Computed values

r²SCAN predicts that Ta4GeB3 (P63/mmc) has a lightness in the CIE L*a*b* color space of 74, a CIELAB a* of 1, a CIELAB b* of -1 and a chroma (C*_ab) of 1.
r2SCAN+rVV10 gives La₃TiBi₅ (P6₃/mcm) a lightness in the CIE L*a*b* color space of 75, a CIELAB a* of 2 and a CIELAB b* of -3.
r²SCAN gives Sc₂Pt₃Ge₂ (Pbam) a lightness in the CIE L*a*b* color space of 77, a CIELAB a* of 1, a CIELAB b* of 5 and a chroma (C*_ab) of 5.
r²SCAN predicts that ErPd₂Si (Pnma) has a lightness in the CIE L*a*b* color space of 78, a CIELAB a* of -1, a CIELAB b* of 5 and a chroma (C*_ab) of 5.